LiO4Cl (I-42m); OFR2; unit cell volume: 136.9 Å³; number of formula units Z: 2
rhombohedral scandium indium nitride (ScInN₂) (R3̄m, rhombohedral); DFT-PBE; unit-cell volume (hexagonal axes, 24 atoms): 293.1 Å³; volume per atom: 12.21 Å³
Sr2ZnP2 (Pmmn); hybrid DFT (HSE06); cell volume V (10 atoms): 253.4 Å³
WS3 (P6/mmm); PET-OMAD-S (machine-learned potential); unit cell volume: 323.9 Å³; number of atoms in the cell: 12
rhombohedral LuOF (R3̄m, rhombohedral); hybrid DFT (HSE06); conventional cell volume (hexagonal axes, 18 atoms): 225.6 Å³
orthorhombic rubidium tin phosphide (Rb₂SnP₂) (Ibam, orthorhombic); hybrid DFT (HSE06); unit-cell volume (Z = 4): 686.6 Å³; volume per atom: 34.33 Å³
RbAu (Pm-3m); DFT-PBE; unit-cell volume: 74.03 Å³; number of atoms in the cell: 2
Cd2HgS2Se (Imm2); Stillinger-Weber (force field); cell volume V: 310.4 Å³; number of formula units Z: 2; volume per atom: 25.87 Å³
monoclinic intermetallic CaMn₂Ni (C2/m, monoclinic); DFT-PBE; volume of the conventional unit cell: 404.9 Å³; number of atoms in the cell: 24; volume per atom: 16.87 Å³
monoclinic Hg₂Zn₂SSe₃ (Cm, monoclinic); DFT (r2SCAN); unit cell volume: 402.0 Å³; number of formula units Z: 2
tetragonal intermetallic RuPdZnPb (P4mm, tetragonal); DFT-PBE; conventional cell volume (Z = 1): 68.50 Å³
rhombohedral AlB₄NP₄ (R3m, rhombohedral); PET-OMat-S (machine-learned potential); unit cell volume (hexagonal axes, Z = 3): 355.6 Å³
Ga2AlB2Sb5 (R3m); DFT-PBEsol; conventional cell volume (hexagonal axes): 725.6 Å³; number of formula units Z: 3
trigonal V₄CP₃ (P3̄m1, trigonal); DFT (r2SCAN); conventional cell volume: 99.76 Å³; number of formula units Z: 1
tetragonal intermetallic Ti₂V₃Ga₃ (I4/m, tetragonal); DFT (r2SCAN); conventional cell volume: 480.6 Å³; number of formula units Z: 4; volume per atom: 15.02 Å³
Cr23C6-type Fe23B6 (Fm-3m); DFT (r2SCAN); volume of the unit cell (Z = 4): 1204 Å³
tetragonal barium nickel antimonide (BaNi₂Sb₂) (I4/mmm, tetragonal); DFT-PBEsol; unit cell volume: 219.6 Å³; number of atoms in the cell: 10
monoclinic intermetallic PtAu₃In₂ (C2/m, monoclinic); DFT-PBEsol; volume of the unit cell (Z = 4): 449.6 Å³; volume per atom: 18.73 Å³
umangite (Cu₃Se₂); DFT-PBEsol; unit cell volume (Z = 2): 168.6 Å³
orthorhombic cobalt vanadium oxide (CoVO₄) (Cmmm, orthorhombic); PET-OMat-S (machine-learned potential); unit cell volume (12 atoms): 114.0 Å³; volume per atom: 9.502 Å³
rock-salt NaBr (Fm-3m); DFT-PBEsol; unit cell volume: 208.2 Å³; number of atoms in the cell: 8
PbNb2O6 (C2/m); DFT (r2SCAN); unit cell volume (18 atoms): 267.5 Å³
GeSi7 (P-43m); PET-OMat-S (machine-learned potential); cell volume: 166.1 Å³; number of atoms in the cell: 8
monoclinic bismuth rhodium telluride (BiRh₃Te₅) (P2/m, monoclinic); DFT (r2SCAN); unit-cell volume: 436.9 Å³; number of atoms in the cell: 18; volume per atom: 24.27 Å³